Calculated properties

SrAg₂GaAl (P4/nmm)
functional: r2SCAN meta-GGA
mean Sr Bader volume: 19.6 Å^3
mean Ag Bader volume: 27.4 Å^3
mean Ga Bader volume: 20.8 Å^3
mean Al Bader volume: 14.9 Å^3

PdHfF₆ (Fm-3m)
functional: r2SCAN meta-GGA
Néel transition temperature: 33 K
mean-field ordering temperature: 44 K
θCW: -45 K
magnon band width: 12 meV

MnPdRhS₄ (Imma)
functional: r2SCAN meta-GGA
saturation magnetisation μ_0M_s: 0.25 T
electron spin polarisation at εF: -1 %

RaMgPH (P3m1)
functional: r2SCAN meta-GGA
mean atomic volume: 22.9 A^3/atom

Fe₄Ge (I4/m)
functional: r2SCAN meta-GGA
real part of the dielectric constant at a wavelength of 633 nm: -1.5
imaginary part of the dielectric function at 633 nm: 17

CeTcPO (P4/nmm)
functional: r2SCAN meta-GGA
magnetic moment: 0.10 μB per atom

Fe₁₄CoPt (I4/mmm)
functional: r2SCAN meta-GGA
remark: doubtful: it includes the strain energy of another functional's geometry
heat of formation: -0.09 eV per atom

NbWSSe3 (Pmn21), sheet, 1 layer
functional: HSE06+D3(BJ)
electronic density of states near the Fermi level (within about 0.2 eV): 0.324 states/eV per atom